Computed values

Y4AgTe3 (Cmmm) was studied in r2SCAN+rVV10, where its electrons per atom (filled shells, Ag 4d) equals 9.7, its band centre from the Fermi level (filled shells, Ag 4d) equals -5.36 eV, its electrons per atom (filled shells, Y 4d) equals 2.2, its band centre from the Fermi level (filled shells, Y 4d) equals -2.62 eV, its electrons per atom (filled shells, Te 5s) equals 1.6 and its band centre from the Fermi level (filled shells, Te 5s) equals -12.56 eV. Within DFT (r2SCAN), a (321)-oriented surface of Fe2Be (I4/mcm) is found to have a work function of 4.26 eV. Ti3W2N6 (Cmmm) was studied in DFT (r2SCAN), where its density equals 8.83 g/cm³, its cohesive energy equals 6.53 eV/atom and its states at Fermi level equals 0.30 per eV per atom. TbZnPO (R-3m) was studied in DFT (r2SCAN), where its field gradient Vzz (Zn) equals 3.51 ×10²¹ V/m², its field gradient's asymmetry (Zn) equals 0.00, its quadrupole coupling size (Zn) equals 10.4 MHz, its highest NQR line (Zn) equals 3.11 MHz, its field gradient Vzz (P) equals 0.62 ×10²¹ V/m² and its field gradient's asymmetry (P) equals 0.00. BaInGe (P63/mmc) was studied in DFT (r2SCAN), where its colour CIELAB (L*) equals 71, its colour CIELAB (a*) equals -2, its colour CIELAB (b*) equals -1 and its colour CIELAB (C*) equals 2. Within r2SCAN+SOC, CdCON2H4Cl2 (P-1) is found to have a valence spin splitting of 0.00 meV, a valence spin splitting coefficient α of 0.00 eV Å, a conduction spin splitting of 0.00 meV and a conduction spin splitting coefficient α of 0.00 eV Å. tin antimonide (SnSb) (Pmma) (3/3 SL) was studied in DFT (r2SCAN) (remark: doubtful), where its density of states within about 0.4 eV of the Fermi level equals 0.442 states/eV per atom. Co75P13Fe12 glass was studied in DFT (r2SCAN) (remark: a learned potential made the glass; some cells are partly ordered), where its harmonic heat capacity (100 K) equals 0.237 J/(g K), its harmonic heat capacity (150 K) equals 0.325 J/(g K), its harmonic heat capacity (200 K) equals 0.372 J/(g K), its harmonic heat capacity (250 K) equals 0.398 J/(g K), its harmonic heat capacity (300 K) equals 0.414 J/(g K) and its harmonic heat capacity (400 K) equals 0.430 J/(g K). PbNiUO6 (P312) was studied in r2SCAN+U, where its electron effective mass equals 1.80 m_e. Within DFT (r2SCAN), a (210)-oriented surface of ordered Zr0.5Ti0.5Zn2 (F-43m) is found to have a surface energy of 1.84 J/m2. In3P2Sb (I-4m2) was studied in PET-OMat-S (machine-learned potential), where its volume equals 29.6 Å³/atom. (I2)(AsF6) (C2/m) was studied in r2SCAN+rVV10, where its electrons per atom (filled shells, F 2p) equals 5.6 and its band centre from the valence band top (filled shells, F 2p) equals -4.25 eV.